DFT results

Compound	Space group	Functional	Remark	Result
BaVO2H	P4/mmm	MACE-MPA-0 (machine-learned potential)	-	unit cell volume 66.12 Å³; number of atoms in the cell 5
MgNb2O5	Cmcm	DFT-r2SCAN	-	unit cell volume 397.5 Å³; number of formula units Z 4; volume per atom 12.42 Å³
tetragonal Fe-Ir compound Fe7Ir	P4/mmm	HSE12	doubtful	unit cell volume 102.6 Å³; number of formula units Z 1; volume per atom 12.83 Å³
tetragonal Sn3SeTe2	I4/mmm	MS-B86bl	-	unit cell volume 365.2 Å³; number of atoms in the cell 12
cubic Ni-Pd-Zn compound NiPd2Zn	Fm-3m	DFT-HSE06	-	unit cell volume (16 atoms) 217.8 Å³
orthorhombic Pb2SeTe	Pmmn	DFT-HSE06	-	unit cell volume (8 atoms) 259.6 Å³
hexagonal Nb4B2SnP	P-6m2	DFT-r2SCAN	-	unit cell volume (Z = 1) 122.5 Å³
rock-salt ThN	Fm-3m	DFT-PBE	-	unit cell volume 138.5 Å³; number of formula units Z 4
triclinic KAgHgS2 (potassium silver mercury sulfide)	P1	SevenNet-0 (machine-learned potential)	-	unit cell volume (20 atoms) 573.7 Å³
Mg2GeZnO4	Pmm2	DFT-PBEsol	-	unit cell volume 87.40 Å³; number of formula units Z 1
SrBF5	Pmn21	SevenNet-0 (machine-learned potential)	-	unit cell volume (Z = 2) 177.6 Å³
monoclinic HfTh2O3I6	Cm	BEEF-vdW	-	unit cell volume (24 atoms) 704.6 Å³; volume per atom 29.36 Å³
Rb2NaCa4CuI12	C2/m	DFT-r2SCAN	-	unit cell volume 3478 Å³; number of formula units Z 4
monoclinic NaTiO(PO4)	Cc	r2SCAN+rVV10	-	unit cell volume (Z = 4) 355.8 Å³
B11 TiAg	P4/nmm	DFT (LDA)	-	unit cell volume 64.04 Å³; number of formula units Z 2
Pb2FeI6	Fm-3m	DFT (LDA)	-	unit cell volume (36 atoms) 1089 Å³